First-principles data

Mn2CuC in R-3m
functional: PBEsol
net spin moment: 1.07 μB per atom

cubic CoTi in Pm-3m
functional: PBEsol+SOC
remark: doubtful
net spin moment: 0.34 μB per atom

tetragonal Fe4STe3 in P4mm, +3% biaxial strain parallel to (001)
functional: rev-vdW-DF2
net spin moment: 0.50 μB per atom

rhombohedral HgPRb2 in R-3m
functional: r2SCAN
net spin moment: 0.00 μB per atom

tetragonal CrNb2Sb5Ti8 in I422
functional: r2SCAN
net spin moment: 0.00 μB per atom

GdPdAl in Pnma
functional: r2SCAN
net spin moment: 0.00 μB per atom

tetragonal Ag3Co in I4/mmm
functional: r²SCAN+rVV10
remark: not the ground state
net spin moment: 0.49 μB per atom

V2MnPd9 in P4/mmm
functional: r2SCAN
net spin moment: 0.00 μB per atom